Simulation summary

| compound | space group | functional | hole mass (along c) [m_e] | hole mass (along b) [m_e] | hole mass (normal to the bc plane) [m_e] |
|---|---|---|---|---|---|
| monoclinic C10H18BaN2O18 | C2/m, monoclinic | r2SCAN+rVV10 | 1.4 | 22 | 28 |